First-principles data

Ba$_2$CeSnS$_6$ (#14) was studied in r²SCAN+rVV10, where its mean Ba Bader volume equals 27.0 Å^3, its mean Ce Bader volume equals 18.1 Å^3, its mean Sn Bader volume equals 14.2 Å^3 and its mean S Bader volume equals 29.7 Å^3.

Within PET-OMat-S (machine-learned potential), a neutral arsenic antisite on the titanium site in ordered Zr$_{0.5}$Ti$_{0.5}$AsTe (#44) (30-atom cell, chemical potentials of the pure elements) is found to have a formation energy of 3.2 eV.

Within HSE06, CsFePuCl$_6$ (#5) is found to have a maximum absolute local magnetic moment on Pu (atomic-sphere integration) of 4.70 μ_B and a maximum absolute local magnetic moment on Fe (atomic-sphere integration) of 3.61 μ_B.

Li$_3$CuO$_2$ (#72) was studied in an optimally tuned hybrid (PBE-based), where its optimally tuned short-range exact-exchange fraction equals 28.1 % and its mean-square spread of the Wannier orbital chosen for optimal tuning equals 0.67 Å².